{"compound": "Sr3Cu4Ga4", "space_group": "Immm", "method": "DFT (r2SCAN)", "average net Bader charge per Sr atom [e]": 1.37, "average net Bader charge per Cu atom [e]": -0.54, "average net Bader charge per Ga atom [e]": -0.49}
{"compound": "CsLiMnS2", "space_group": "I-4m2", "method": "DFT (r2SCAN)", "Néel point [K]": 200, "TMF [K]": 477, "ΘCW [K]": -457, "magnon energy bandwidth [meV]": 52, "fastest spin-wave speed [km s⁻¹]": 23, "slowest magnon speed [km s⁻¹]": 1.1}
{"compound": "Al2Se2S", "space_group": "I41md", "method": "r²SCAN+rVV10", "vibrational Helmholtz free energy at 50 K [meV/atom]": 42, "vibrational Helmholtz free energy at 100 K [meV/atom]": 39, "vibrational Helmholtz free energy at 200 K [meV/atom]": 22, "vibrational Helmholtz free energy at 298 K [meV/atom]": -4, "vibrational Helmholtz free energy at 600 K [meV/atom]": -126, "vibrational Helmholtz free energy at 1000 K [meV/atom]": -344}
{"compound": "C3ClN", "space_group": "P21/m", "method": "vdW-DF3-opt1", "wavenumber of the lowest-lying optical phonon at the Brillouin zone centre (negative if imaginary) [1/cm]": 52.00}
{"compound": "Ba12PbZn12ZrS28", "space_group": "I4/m", "system": "(211) surface", "method": "DFT (r2SCAN)", "γ_surf [J m-2]": 0.47}
{"compound": "Ti2TaNbC2", "space_group": "P3m1", "system": "neutral Nb interstitial (Nb(i)), 48-atom supercell", "method": "DFT (r2SCAN)", "electronic density of states near the Fermi level (within about 0.4 eV) [states/eV per atom]": 0.601}
{"compound": "Y2HfRh5B2", "space_group": "P4/mbm", "method": "DFT (r2SCAN)", "(ρλ)_max (worst transport axis) [×10⁻¹⁶ Ω m²]": 65.6}
{"compound": "BeZnSTe", "space_group": "R3m", "system": "-0.8% uniaxial strain along [0001]", "method": "DFT (PBEsol)", "strain energy Es [meV/atom]": 0.588, "uniaxial stress (+ tensile, − compressive) [GPa]": -0.976}